Simulation summary

We ran r2SCAN on Y2RuSn [P4/mmm] and found that its energy above the convex hull is 108 meV per atom, its E_coh is 5.01 eV atom⁻¹, its density of states at the Fermi level is 0.38 per eV per atom, its γ_bare is 3.56 mJ/(mol K²), its theoretical density is 7.06 g/cm³ and its E_form (SOC) is -0.557 eV atom⁻¹.
When Ca2Au7Zn2 [C2/m] is calculated with r2SCAN, the energy above the convex hull is 61 meV per atom, the E_coh is 3.31 eV atom⁻¹, the density of states at the Fermi level is 0.34 per eV per atom, the γ_bare is 8.8 mJ/(mol K²), the theoretical density is 11.71 g/cm³ and the E_form (SOC) is -0.493 eV atom⁻¹.
We ran r2SCAN on La3Mg3AuIn2 [P-62m] and found that its energy above the convex hull is 12 meV per atom, its E_coh is 3.38 eV atom⁻¹, its density of states at the Fermi level is 0.93 per eV per atom, its γ_bare is 19.62 mJ/(mol K²), its theoretical density is 6.11 g/cm³ and its E_form (SOC) is -0.596 eV atom⁻¹.
We ran r2SCAN on ScHfFeRu [F-43m] and found that its energy above the convex hull is 154 meV per atom, its E_coh is 5.69 eV atom⁻¹, its density of states at the Fermi level is 0.64 per eV per atom, its γ_bare is 6.04 mJ/(mol K²), its theoretical density is 9.88 g/cm³ and its E_form (SOC) is -0.357 eV atom⁻¹.
We ran r2SCAN on Au4Ga2Sn5 [C2/m] and found that its energy above the convex hull is 77 meV per atom, its E_coh is 3.31 eV atom⁻¹, its density of states at the Fermi level is 0.40 per eV per atom, its γ_bare is 10.3 mJ/(mol K²), its theoretical density is 10.19 g/cm³ and its E_form (SOC) is -0.073 eV atom⁻¹.
We ran r2SCAN on AgMn4S8 [F-43m] and found that its energy above the convex hull is 20 meV per atom, its E_coh is 3.75 eV atom⁻¹, its density of states at the Fermi level is 0.33 per eV per atom, its γ_bare is 10.1 mJ/(mol K²) and its theoretical density is 3.91 g/cm³.
We ran r2SCAN on Y2RhCu2 [C2/m] and found that its energy above the convex hull is 60 meV per atom, its E_coh is 4.73 eV atom⁻¹, its density of states at the Fermi level is 0.50 per eV per atom, its γ_bare is 5.90 mJ/(mol K²) and its theoretical density is 6.90 g/cm³.
We ran r²SCAN+rVV10 on Mg6SnBi2 [Immm] and found that its energy above the convex hull is 123 meV per atom, its E_coh is 2.30 eV atom⁻¹, its density of states at the Fermi level is 0.44 per eV per atom, its γ_bare is 9.36 mJ/(mol K²), its theoretical density is 4.55 g/cm³ and its E_form (SOC) is -0.116 eV atom⁻¹.
We ran r2SCAN on Y3Ti2Al9 [Immm] and found that its energy above the convex hull is 88 meV per atom, its E_coh is 4.31 eV atom⁻¹, its density of states at the Fermi level is 0.36 per eV per atom, its γ_bare is 11.9 mJ/(mol K²) and its theoretical density is 3.65 g/cm³.
We ran r2SCAN on Ni8Pt6Al [P-1] and found that its energy above the convex hull is 50 meV per atom, its E_coh is 5.21 eV atom⁻¹, its density of states at the Fermi level is 0.96 per eV per atom, its γ_bare is 33.8 mJ/(mol K²), its theoretical density is 14.43 g/cm³ and its E_form (SOC) is -0.212 eV atom⁻¹.
We ran r²SCAN+rVV10 on 1T-CrSe2 and found that its energy above the convex hull is 43 meV per atom, its E_coh is 3.70 eV atom⁻¹, its density of states at the Fermi level is 0.49 per eV per atom, its γ_bare is 3.48 mJ/(mol K²) and its theoretical density is 5.74 g/cm³.
When Zr2TiNiPd3As4 [Pm] is calculated with r2SCAN, the energy above the convex hull is 26 meV per atom, the E_coh is 4.90 eV atom⁻¹, the density of states at the Fermi level is 0.13 per eV per atom, the γ_bare is 3.5 mJ/(mol K²) and the theoretical density is 8.01 g/cm³.
We ran r2SCAN on Sr3AlTi2O9 [P-3m1] and found that its energy above the convex hull is 25 meV per atom, its E_coh is 6.19 eV atom⁻¹, its density of states at the Fermi level is 0.28 per eV per atom, its γ_bare is 10.1 mJ/(mol K²) and its theoretical density is 5.05 g/cm³.
When Zr2Mn2Si2C [C2/m] is calculated with r2SCAN, the energy above the convex hull is 65 meV per atom, the E_coh is 5.63 eV atom⁻¹, the density of states at the Fermi level is 0.44 per eV per atom, the γ_bare is 7.28 mJ/(mol K²) and the theoretical density is 6.06 g/cm³.
We ran r2SCAN on BaRhAl [Pnma] and found that its energy above the convex hull is 267 meV per atom, its E_coh is 4.20 eV atom⁻¹, its density of states at the Fermi level is 0.62 per eV per atom, its γ_bare is 4.41 mJ/(mol K²) and its theoretical density is 5.73 g/cm³.
When LuFe2O4 [C2/m] is calculated with r²SCAN+U, the energy above the convex hull is 52 meV per atom, the density of states at the Fermi level is 0.15 per eV per atom, the γ_bare is 2.38 mJ/(mol K²) and the theoretical density is 6.76 g/cm³.